Computed values

cubic ZnS (110)/rhombohedral RbLaO2 (10-14)
functional: r²SCAN+rVV10 with HSE06 band edges
valence-band edge of ZnS above that of RbLaO2: -0.122 eV
conduction-band edge of ZnS above that of RbLaO2: -1.46 eV

tetragonal BaSe3 (101)/orthorhombic GeS (100), coincidence cell 2
functional: r²SCAN+rVV10 with HSE06 band edges
valence-band edge of BaSe3 above that of GeS: -0.0978 eV
conduction-band edge of BaSe3 above that of GeS: 0.0710 eV

cubic NaF (100)/tetragonal SrO2 (001)
functional: r²SCAN+rVV10 with HSE06 band edges
valence-band edge of NaF above that of SrO2: -2.78 eV
conduction-band edge of NaF above that of SrO2: 1.35 eV

cubic Si (110)/perovskite YScO3 (100)
functional: r²SCAN+rVV10 with HSE06 band edges
valence-band edge of Si above that of YScO3: 4.31 eV
conduction-band edge of Si above that of YScO3: -0.874 eV